DFT results

## As1 Ca1 F1 Mg1 O4 in C2/c, (11-1) surface plane, terminated by Ca over O, from the bulk band edges
HSE06 results
surface ionization potential: 7.28 eV

## Al2 Ba2 S5 in C2/c, (100) surface plane, terminated by S over S and Ba, from the bulk band edges
r²SCAN+rVV10 results
surface ionization potential: 6.20 eV

## Mo3 S2 Se3 Te1 in Cm, isolated sheet, 2 layers
HISS results
remark: doubtful
surface ionization potential: 4.66 eV

## Zn4Se3S in P-43m, (100) surface, ending in half a plane of Zn over SeS, from the bulk band edges
HSE06 results
surface ionization potential: 6.00 eV

## Br2 Cl2 Cu1 Rb2 in Cmce, (001) surface plane, terminated by Cl over Rb₂CuBr₂, from the bulk band edges
r²SCAN+rVV10 results
surface ionization potential: 6.34 eV

## type-I clathrate silicon in Pm-3n, (211) surface plane, terminated by half a layer of Si over half a layer of Si, half a layer of Si and Si, from the bulk band edges
HSE06 results
surface ionization potential: 5.91 eV
measured: Si (Fd-3m): surface ionisation energy = 5.1 eV (photoemission threshold)

## orthorhombic Ni₄Nb₂O₉ in Pbcn, (101) surface plane, terminated by O (out of 5 O) over O, Ni, 4 O (out of 5 O), Nb, Ni, Ni₂Nb, 6 O, Ni₂Nb, Ni, Nb and 5 O, from the bulk band edges
r²SCAN+U results
surface ionization potential: 7.07 eV

## lanthanum stannate pyrochlore, (110) surface plane
r2SCAN results
surface ionization potential: 5.73 eV

## Be1 Hg1 S2 in I-42d, (102) surface plane
r²SCAN+rVV10 results
surface ionization potential: 6.34 eV

## lead zirconate in Amm2, (100) surface plane, terminated by PbO over ZrO₂, from the bulk band edges
HSE06 results
surface ionization potential: 5.97 eV

## Cu3 Po4 Ta1 in P-43m, (100) surface plane
r²SCAN+rVV10 results
surface ionization potential: 4.24 eV

## Be1 O4 Zn3 in Pmn2₁, (110) surface plane, terminated by BeO over ZnO, from the bulk band edges
HSE06 results
surface ionization potential: 7.41 eV

## Bi1 Ga2 P1 in I-42d, (110) surface plane
r²SCAN+rVV10 results
surface ionization potential: 4.76 eV

## Cl3 In1 V1 in R-3, (0001) surface plane
r²SCAN+rVV10 results
surface ionization potential: 4.26 eV

## Pd3P4S2 in P21/c, (100) surface
r²SCAN+rVV10 results
surface ionization potential: 5.83 eV

## KHoW2O8 in C2/c, (110) surface, ending in O over 2 O, from the bulk band edges
r2SCAN results
remark: 4f levels left out
surface ionization potential: 7.29 eV

## beta-SrGe(PO₄)₂, (001) surface plane, terminated by half a layer of Sr over O, from the bulk band edges
r2SCAN results
surface ionization potential: 4.47 eV

## silver bismuth sulfide in R-3m, (10-14) surface plane
r²SCAN+rVV10 results
surface ionization potential: 4.58 eV

## usovite (Ba₂CaMgAl₂F₁₄), (100) surface plane, terminated by F over Ba, from the bulk band edges
r2SCAN results
surface ionization potential: 7.90 eV

## Ag1 La1 O1 in P4/nmm, (100) surface plane, 8.0 Å film
MS0 results
surface ionization potential: 2.60 eV

## Ba1 In2 Te4 in P4/nbm, (100) surface plane, 12.7 Å film
HSE12 results
surface ionization potential: 6.10 eV

## Ag1 Au1 F6 Pd1 in P4₂nm, (100) surface plane, terminated by F over 2 F, from the bulk band edges
r2SCAN results
surface ionization potential: 7.27 eV

## Cd5S3Se2 in Immm, (100) surface, 7.7 Å film
HSE06 results
remark: doubtful: this k-mesh is coarse for a metal
surface ionization potential: 5.63 eV

## Ba1 Cr1 F5 in P2₁2₁2₁, (010) surface plane, terminated by half a layer of F over BaCrF, F, half a layer of F and F, from the bulk band edges
r²SCAN+U results
surface ionization potential: 7.09 eV